DFT results

Task: estimate the DFT (r2SCAN) result for Ta32N3 (P2/m).
Answer: DOS at E_F 0.86 per eV per atom

Task: estimate the DFT (r2SCAN) result for AuGa₃Ti₂ (Imm2, orthorhombic).
Answer: DOS at E_F 0.31 per eV per atom

Q: What does DFT (r2SCAN) give for CaO₆RuTi (P-3, trigonal)?
A: The DOS at E_F is 0.46 per eV per atom.

Q: What does DFT (r2SCAN) give for CuGe₂Sc₂ (C2/m, monoclinic)?
A: The DOS at E_F is 0.47 per eV per atom.

Task: estimate the DFT (r2SCAN) result for Ta6Ru5Pd (Immm).
Answer: DOS at E_F 0.81 per eV per atom

Task: estimate the DFT (r2SCAN) result for Pd₂SrZr (P4/mmm, tetragonal).
Answer: DOS at E_F 0.59 per eV per atom

Task: estimate the DFT (r2SCAN) result for AlCr₈HfTa₂ (P3m1, trigonal).
Answer: DOS at E_F 0.62 per eV per atom

Q: What does DFT (r2SCAN) give for BaCoIn₆ (P4/mmm, tetragonal)?
A: The DOS at E_F is 0.27 per eV per atom.

Task: estimate the DFT (r2SCAN) result for In₅Zr (Cm, monoclinic).
Answer: DOS at E_F 0.48 per eV per atom

Task: estimate the DFT (r2SCAN) result for IrMgNiZr (F-43m, cubic).
Answer: DOS at E_F 0.59 per eV per atom

Task: estimate the DFT (r2SCAN) result for Mn₂Ni₉Sn (P4/mmm, tetragonal).
Answer: DOS at E_F 0.52 per eV per atom

Task: estimate the DFT (r2SCAN) result for HfP₄ScY₂ (P2/m, monoclinic).
Answer: DOS at E_F 0.19 per eV per atom

Task: estimate the DFT (r2SCAN) result for Ga₂Ti₆Zn (C2/m, monoclinic).
Answer: DOS at E_F 0.73 per eV per atom

Task: estimate the DFT (r2SCAN) result for MgSc₄Y₅ (P2/m, monoclinic).
Answer: DOS at E_F 0.88 per eV per atom

Q: What does r²SCAN+rVV10 give for Cr2IrTe6 (C2/m)?
A: The DOS at E_F is 0.51 per eV per atom.

Task: estimate the DFT (r2SCAN) result for Al₂Ni₉Zr (P4/mmm, tetragonal).
Answer: DOS at E_F 0.59 per eV per atom

Task: estimate the DFT (r2SCAN) result for Ge₃Ir₄La₂Mg (P-4m2, tetragonal).
Answer: DOS at E_F 0.64 per eV per atom

Task: estimate the DFT (r2SCAN) result for Ag₃Al₃Zn (R3m, rhombohedral).
Answer: DOS at E_F 0.21 per eV per atom

Task: estimate the DFT (r2SCAN) result for PtRu₂Ta (P4/mmm, tetragonal).
Answer: DOS at E_F 0.70 per eV per atom

Q: What does DFT (r2SCAN) give for B₆Hf₂Zr (P6/mmm, hexagonal)?
A: The DOS at E_F is 0.083 per eV per atom.

Q: What does DFT (r2SCAN) give for Cu₄MgTiZn₂ (P4/mmm, tetragonal)?
A: The DOS at E_F is 0.42 per eV per atom.

Q: What does DFT (r2SCAN) give for Ag₅Mg₂Zn₂ (P-6m2, hexagonal)?
A: The DOS at E_F is 0.27 per eV per atom.

Task: estimate the DFT (r2SCAN) result for Sc2TiRh3 (Cmmm).
Answer: DOS at E_F 0.73 per eV per atom

Task: estimate the DFT (r2SCAN) result for ClP₅Sc₆ (C2/m, monoclinic).
Answer: DOS at E_F 0.30 per eV per atom

Task: estimate the DFT (r2SCAN) result for Zr3ZnC2 (P63/mmc).
Answer: DOS at E_F 0.41 per eV per atom

Task: estimate the DFT (r2SCAN) result for CaCuIrLa (Amm2, orthorhombic).
Answer: DOS at E_F 0.55 per eV per atom

Task: estimate the DFT (r2SCAN) result for CaRh₆Zn₅ (Immm, orthorhombic).
Answer: DOS at E_F 0.51 per eV per atom

Q: What does DFT (r2SCAN) give for BIrLi (Fddd, orthorhombic)?
A: The DOS at E_F is 0.088 per eV per atom.

Q: What does DFT (r2SCAN) give for Pd₉Sn₂Ti (P4/mmm, tetragonal)?
A: The DOS at E_F is 0.20 per eV per atom.

Q: What does DFT (r2SCAN) give for NbPt₃Zn₂ (P4/mmm, tetragonal)?
A: The DOS at E_F is 0.35 per eV per atom.

Q: What does r²SCAN+rVV10 give for PSeSn₄Te₂ (P2/m, monoclinic)?
A: The DOS at E_F is 0.31 per eV per atom.

Task: estimate the DFT (r2SCAN) result for Ba₃Fe₃N₅ (P-1, triclinic).
Answer: DOS at E_F 0.19 per eV per atom